Within r2SCAN meta-GGA, Hf$_3$PdPt$_2$ZnIn$_2$ [Amm2] is found to have a plasma frequency ω$_p$ of 3.20 eV, a √⟨v_F²⟩ of 5.72 ×10⁵ m/s, a resistivity–mean free path product (ρλ) of 28.9 ×10⁻¹⁶ Ω m², a minimum plasma energy ħω_p of 0.81 eV, a maximum plasma energy ħω_p of 5.41 eV and a ρ$_{0λ}$ along the best axis of 10.4 ×10⁻¹⁶ Ω m².

Within r²SCAN+rVV10, Sr4Pd3Bi8 [P-4m2] is found to have a plasma frequency ω$_p$ of 4.60 eV, a √⟨v_F²⟩ of 6.44 ×10⁵ m/s, a resistivity–mean free path product (ρλ) of 17.3 ×10⁻¹⁶ Ω m², a minimum plasma energy ħω_p of 1.32 eV, a maximum plasma energy ħω_p of 5.56 eV and a ρ$_{0λ}$ along the best axis of 12.1 ×10⁻¹⁶ Ω m².

Within r2SCAN meta-GGA, SrRu$_4$Sn$_6$ [I$\bar{4}$2m] is found to have a plasma frequency ω$_p$ of 0.99 eV, a √⟨v_F²⟩ of 1.26 ×10⁵ m/s, a resistivity–mean free path product (ρλ) of 72.6 ×10⁻¹⁶ Ω m², a minimum plasma energy ħω_p of 0.86 eV, a maximum plasma energy ħω_p of 1.22 eV and a ρ$_{0λ}$ along the best axis of 48.5 ×10⁻¹⁶ Ω m².

La$_2$MgIn [P4/mmm] was studied in r2SCAN meta-GGA, where its plasma frequency ω$_p$ equals 2.84 eV, its √⟨v_F²⟩ equals 3.42 ×10⁵ m/s, its resistivity–mean free path product (ρλ) equals 21.9 ×10⁻¹⁶ Ω m², its minimum plasma energy ħω_p equals 2.72 eV, its maximum plasma energy ħω_p equals 3.06 eV and its ρ$_{0λ}$ along the best axis equals 19.9 ×10⁻¹⁶ Ω m².

SmAgAs2 [Pnma] was studied in r2SCAN meta-GGA, where its plasma frequency ω$_p$ equals 2.39 eV, its √⟨v_F²⟩ equals 6.37 ×10⁵ m/s, its resistivity–mean free path product (ρλ) equals 58.7 ×10⁻¹⁶ Ω m², its minimum plasma energy ħω_p equals 0.72 eV, its maximum plasma energy ħω_p equals 3.38 eV and its ρ$_{0λ}$ along the best axis equals 31.6 ×10⁻¹⁶ Ω m².

Within r2SCAN meta-GGA, Mg$_6$GaBi [Amm2] is found to have a plasma frequency ω$_p$ of 5.26 eV, a √⟨v_F²⟩ of 8.21 ×10⁵ m/s, a resistivity–mean free path product (ρλ) of 15.3 ×10⁻¹⁶ Ω m², a minimum plasma energy ħω_p of 4.99 eV, a maximum plasma energy ħω_p of 5.67 eV and a ρ$_{0λ}$ along the best axis of 13.8 ×10⁻¹⁶ Ω m².

Nb$_3$ZnC$_2$ [P6$_3$/mmc] was studied in r2SCAN meta-GGA, where its plasma frequency ω$_p$ equals 3.11 eV, its √⟨v_F²⟩ equals 3.67 ×10⁵ m/s, its resistivity–mean free path product (ρλ) equals 19.4 ×10⁻¹⁶ Ω m², its minimum plasma energy ħω_p equals 2.37 eV, its maximum plasma energy ħω_p equals 3.43 eV and its ρ$_{0λ}$ along the best axis equals 16.2 ×10⁻¹⁶ Ω m².

Within r2SCAN meta-GGA, Mg$_3$Ir$_4$Al [P4/mmm] is found to have a plasma frequency ω$_p$ of 7.12 eV, a √⟨v_F²⟩ of 8.01 ×10⁵ m/s, a resistivity–mean free path product (ρλ) of 8.64 ×10⁻¹⁶ Ω m², a minimum plasma energy ħω_p of 5.70 eV, a maximum plasma energy ħω_p of 7.73 eV and a ρ$_{0λ}$ along the best axis of 7.34 ×10⁻¹⁶ Ω m².

Sc$_2$ZrFeCu$_2$Al$_3$ [Amm2] was studied in r2SCAN meta-GGA, where its plasma frequency ω$_p$ equals 1.88 eV, its √⟨v_F²⟩ equals 1.84 ×10⁵ m/s, its resistivity–mean free path product (ρλ) equals 28.3 ×10⁻¹⁶ Ω m², its minimum plasma energy ħω_p equals 1.74 eV, its maximum plasma energy ħω_p equals 2.07 eV and its ρ$_{0λ}$ along the best axis equals 24.3 ×10⁻¹⁶ Ω m².

Within r2SCAN meta-GGA, La$_2$MgS$_3$ [P$\bar{3}$m1] is found to have a plasma frequency ω$_p$ of 3.15 eV, a √⟨v_F²⟩ of 5.74 ×10⁵ m/s, a resistivity–mean free path product (ρλ) of 31.3 ×10⁻¹⁶ Ω m², a minimum plasma energy ħω_p of 0.65 eV, a maximum plasma energy ħω_p of 3.83 eV and a ρ$_{0λ}$ along the best axis of 21.2 ×10⁻¹⁶ Ω m².

TlNp$_2$Br$_8$ [P$\bar{1}$] was studied in r²SCAN+U, where its plasma frequency ω$_p$ equals 0.39 eV, its √⟨v_F²⟩ equals 0.87 ×10⁵ m/s, its resistivity–mean free path product (ρλ) equals 300 ×10⁻¹⁶ Ω m², its minimum plasma energy ħω_p equals 0.16 eV, its maximum plasma energy ħω_p equals 0.62 eV and its ρ$_{0λ}$ along the best axis equals 129 ×10⁻¹⁶ Ω m².

Fe2NiPt4Cu [P4mm] was studied in r2SCAN meta-GGA, where its plasma frequency ω$_p$ equals 6.30 eV, its √⟨v_F²⟩ equals 5.67 ×10⁵ m/s, its resistivity–mean free path product (ρλ) equals 8.60 ×10⁻¹⁶ Ω m², its minimum plasma energy ħω_p equals 5.24 eV, its maximum plasma energy ħω_p equals 6.77 eV and its ρ$_{0λ}$ along the best axis equals 6.79 ×10⁻¹⁶ Ω m².

CaRh$_2$In$_3$ [Cmcm] was studied in r2SCAN meta-GGA, where its plasma frequency ω$_p$ equals 3.71 eV, its √⟨v_F²⟩ equals 4.75 ×10⁵ m/s, its resistivity–mean free path product (ρλ) equals 19.1 ×10⁻¹⁶ Ω m², its minimum plasma energy ħω_p equals 2.87 eV, its maximum plasma energy ħω_p equals 4.26 eV and its ρ$_{0λ}$ along the best axis equals 14.6 ×10⁻¹⁶ Ω m².

La4Sn5Si2 [P2/m] was studied in r2SCAN meta-GGA, where its plasma frequency ω$_p$ equals 3.04 eV, its √⟨v_F²⟩ equals 5.29 ×10⁵ m/s, its resistivity–mean free path product (ρλ) equals 29.9 ×10⁻¹⁶ Ω m², its minimum plasma energy ħω_p equals 2.25 eV, its maximum plasma energy ħω_p equals 4.05 eV and its ρ$_{0λ}$ along the best axis equals 18.7 ×10⁻¹⁶ Ω m².

Ta$_6$Nb$_2$Au [C2/m] was studied in r2SCAN meta-GGA, where its plasma frequency ω$_p$ equals 3.56 eV, its √⟨v_F²⟩ equals 3.39 ×10⁵ m/s, its resistivity–mean free path product (ρλ) equals 14.4 ×10⁻¹⁶ Ω m², its minimum plasma energy ħω_p equals 3.30 eV, its maximum plasma energy ħω_p equals 3.91 eV and its ρ$_{0λ}$ along the best axis equals 12.4 ×10⁻¹⁶ Ω m².

Within r2SCAN meta-GGA, Ca5Mg [Cmmm] is found to have a plasma frequency ω$_p$ of 3.68 eV, a √⟨v_F²⟩ of 4.36 ×10⁵ m/s, a resistivity–mean free path product (ρλ) of 17.1 ×10⁻¹⁶ Ω m², a minimum plasma energy ħω_p of 3.40 eV, a maximum plasma energy ħω_p of 3.91 eV and a ρ$_{0λ}$ along the best axis of 15.3 ×10⁻¹⁶ Ω m².